Calculated properties

Y2Ir2Li (Immm); N12; unit cell volume (Z = 2) 193.1 Å³
Cu20CrO12(AsO4)7 (P1); r2SCAN+U; unit cell volume 784.7 Å³; number of formula units Z 1; volume per atom 11.54 Å³
Mg3MnCo8 (R3m); r²SCAN; unit-cell volume (hexagonal axes, Z = 3) 467.6 Å³
AlB2 (P6/mmm); CHGNet 0.3.0 (machine-learned potential); unit cell volume (3 atoms) 25.56 Å³; volume per atom 8.519 Å³
TaAl (Cmmm); PET-OMat-S (machine-learned potential) (remark: doubtful: it relaxed to a cell whose proportions differ from the given one's by over 8%); conventional cell volume 67.22 Å³; number of formula units Z 2
SrCdCu2As2 (P-3m1); r²SCAN; conventional cell volume 118.7 Å³; number of formula units Z 1
MgSnPAs (I212121); GGA-PBEsol; unit cell volume 417.7 Å³; number of formula units Z 4
V2O3 (P1); r2SCAN+U; cell volume 144.9 Å³; number of formula units Z 3
Li2ZrF6 (P-31m); revPBE; volume of the conventional unit cell 110.1 Å³; number of atoms in the cell 9
TlBiTe2 (R3m); HSE; cell volume (hexagonal axes, Z = 3) 432.1 Å³
PtTiCuAl3 (Pmm2); vdW-DF-cx; volume of the conventional unit cell 101.2 Å³; number of formula units Z 1
Cu4Re6Te3S8 (R-3c); r²SCAN; volume of the conventional unit cell (hexagonal axes) 2819 Å³; number of atoms in the cell 126